Simulation summary

r2SCAN gives Sc4CuGa3 (R-3m) an energy above the convex hull of 48 meV per atom, a cohesive energy per atom of 4.13 eV atom⁻¹, a density of states at the Fermi energy of 0.68 per eV per atom, a γ_band of 12.88 mJ/(mol K²) and a crystal density of 5.14 g/cm³. r2SCAN gives Y4Pd (I-42d) an energy above the convex hull of 95 meV per atom, a cohesive energy per atom of 4.41 eV atom⁻¹, a density of states at the Fermi energy of 0.91 per eV per atom, a γ_band of 10.70 mJ/(mol K²) and a crystal density of 5.04 g/cm³. r2SCAN gives La6RuAg2 (P21/c) an energy above the convex hull of 42 meV per atom, a cohesive energy per atom of 4.17 eV atom⁻¹, a density of states at the Fermi energy of 0.94 per eV per atom, a γ_band of 19.89 mJ/(mol K²) and a crystal density of 6.84 g/cm³. r2SCAN predicts that ScMgPt4Si2 (Amm2) has an energy above the convex hull of 24 meV per atom, a cohesive energy per atom of 5.73 eV atom⁻¹, a density of states at the Fermi energy of 0.28 per eV per atom, a γ_band of 5.20 mJ/(mol K²), a crystal density of 11.98 g/cm³ and a ΔH_f (incl. SOC) of -0.978 eV atom⁻¹. r2SCAN predicts that La2MgRh2 (Immm) has an energy above the convex hull of 57 meV per atom, a cohesive energy per atom of 4.73 eV atom⁻¹, a density of states at the Fermi energy of 0.73 per eV per atom, a γ_band of 8.60 mJ/(mol K²) and a crystal density of 7.30 g/cm³. r2SCAN+rVV10 gives ZnScTe (R-3m) an energy above the convex hull of 116 meV per atom, a cohesive energy per atom of 3.66 eV atom⁻¹, a density of states at the Fermi energy of 0.25 per eV per atom, a γ_band of 1.80 mJ/(mol K²), a crystal density of 5.16 g/cm³ and a ΔH_f (incl. SOC) of -0.860 eV atom⁻¹. r2SCAN predicts that Ag6AlSb (P4/mmm) has an energy above the convex hull of 84 meV per atom, a cohesive energy per atom of 2.90 eV atom⁻¹, a density of states at the Fermi energy of 0.26 per eV per atom, a γ_band of 4.96 mJ/(mol K²), a crystal density of 9.17 g/cm³ and a ΔH_f (incl. SOC) of 0.017 eV atom⁻¹. r2SCAN predicts that Cr3N (C222_1) has an energy above the convex hull of 162 meV per atom, a cohesive energy per atom of 4.08 eV atom⁻¹, a density of states at the Fermi energy of 0.41 per eV per atom, a γ_band of 3.84 mJ/(mol K²) and a crystal density of 6.14 g/cm³. r2SCAN gives LaRhPdAu (Pmmm) an energy above the convex hull of 64 meV per atom, a cohesive energy per atom of 4.90 eV atom⁻¹, a density of states at the Fermi energy of 0.35 per eV per atom, a γ_band of 3.32 mJ/(mol K²), a crystal density of 12.02 g/cm³ and a ΔH_f (incl. SOC) of -0.677 eV atom⁻¹. r2SCAN predicts that Sr2In7Si (P-4m2) has an energy above the convex hull of 91 meV per atom, a cohesive energy per atom of 2.81 eV atom⁻¹, a density of states at the Fermi energy of 0.22 per eV per atom, a γ_band of 5.1 mJ/(mol K²) and a crystal density of 5.90 g/cm³. r2SCAN predicts that Y2In2Al (C2/m) has an energy above the convex hull of 42 meV per atom, a cohesive energy per atom of 3.89 eV atom⁻¹, a density of states at the Fermi energy of 0.62 per eV per atom, a γ_band of 7.35 mJ/(mol K²) and a crystal density of 5.72 g/cm³. r2SCAN gives SrMg6Zn4 (P-6m2) an energy above the convex hull of 3 meV per atom, a cohesive energy per atom of 1.77 eV atom⁻¹, a density of states at the Fermi energy of 0.37 per eV per atom, a γ_band of 9.6 mJ/(mol K²) and a crystal density of 3.53 g/cm³. r2SCAN+rVV10 predicts that DyZrSb (I4/mmm) has an energy above the convex hull of 0.0 meV per atom, a density of states at the Fermi energy of 0.90 per eV per atom, a γ_band of 6.39 mJ/(mol K²), a crystal density of 8.34 g/cm³ and a net magnetisation without the 4f contribution of 0.00 μB per formula unit. r2SCAN gives CoAuSnSe3 (Cmcm) an energy above the convex hull of 90 meV per atom, a cohesive energy per atom of 3.40 eV atom⁻¹, a density of states at the Fermi energy of 0.28 per eV per atom, a γ_band of 3.96 mJ/(mol K²), a crystal density of 7.79 g/cm³ and a ΔH_f (incl. SOC) of -0.231 eV atom⁻¹. r2SCAN predicts that CoNiPd2 (P4/mmm) has an energy above the convex hull of 74 meV per atom, a cohesive energy per atom of 4.35 eV atom⁻¹, a density of states at the Fermi energy of 1.20 per eV per atom, a γ_band of 11.28 mJ/(mol K²) and a crystal density of 10.57 g/cm³. r2SCAN predicts that Tb2Cr2C3 (C2/m) has an energy above the convex hull of 0.0 meV per atom, a density of states at the Fermi energy of 0.43 per eV per atom, a γ_band of 7.14 mJ/(mol K²), a crystal density of 8.01 g/cm³ and a net magnetisation without the 4f contribution of 0.00 μB per formula unit. r2SCAN predicts that Pd5InGe (P4/mmm) has an energy above the convex hull of 0.0 meV per atom, a cohesive energy per atom of 4.35 eV atom⁻¹, a density of states at the Fermi energy of 0.28 per eV per atom, a γ_band of 4.55 mJ/(mol K²) and a crystal density of 10.6 g/cm³. r2SCAN+rVV10 predicts that CeAg3I8 (R-3m) has an energy above the convex hull of 39 meV per atom, a cohesive energy per atom of 2.77 eV atom⁻¹, a density of states at the Fermi energy of 0.75 per eV per atom, a γ_band of 21.2 mJ/(mol K²), a crystal density of 5.76 g/cm³ and a ΔH_f (incl. SOC) of -0.648 eV atom⁻¹. r2SCAN+rVV10 gives Tl3Ce3ScS8 (R-3m) an energy above the convex hull of 51 meV per atom, a cohesive energy per atom of 4.96 eV atom⁻¹, a density of states at the Fermi energy of 0.99 per eV per atom, a γ_band of 35.0 mJ/(mol K²), a crystal density of 5.26 g/cm³ and a ΔH_f (incl. SOC) of -1.672 eV atom⁻¹. r2SCAN gives Ca2Y3Mg2 (Cmmm) an energy above the convex hull of 78 meV per atom, a cohesive energy per atom of 2.84 eV atom⁻¹, a density of states at the Fermi energy of 1.09 per eV per atom, a γ_band of 17.99 mJ/(mol K²) and a crystal density of 2.84 g/cm³. r2SCAN predicts that URh2B2C (I4/mmm) has an energy above the convex hull of 0.0 meV per atom, a cohesive energy per atom of 6.62 eV atom⁻¹, a density of states at the Fermi energy of 0.27 per eV per atom, a γ_band of 3.84 mJ/(mol K²), a crystal density of 10.73 g/cm³ and a ΔH_f (incl. SOC) of -0.567 eV atom⁻¹. r2SCAN gives Nb6VW5 (Immm) an energy above the convex hull of 34 meV per atom, a cohesive energy per atom of 6.95 eV atom⁻¹, a density of states at the Fermi energy of 0.69 per eV per atom, a γ_band of 19.6 mJ/(mol K²), a crystal density of 12.62 g/cm³ and a ΔH_f (incl. SOC) of -0.013 eV atom⁻¹. r2SCAN gives V-phase Mg2Cu6Al5 an energy above the convex hull of 0.0 meV per atom, a cohesive energy per atom of 3.70 eV atom⁻¹, a density of states at the Fermi energy of 0.23 per eV per atom, a γ_band of 7.2 mJ/(mol K²) and a crystal density of 5.11 g/cm³. r2SCAN gives Ca4Ir7Sb6 (Im-3m) an energy above the convex hull of 0.0 meV per atom, a cohesive energy per atom of 4.97 eV atom⁻¹, a density of states at the Fermi energy of 0.37 per eV per atom, a γ_band of 14.8 mJ/(mol K²), a crystal density of 11.18 g/cm³ and a ΔH_f (incl. SOC) of -0.623 eV atom⁻¹.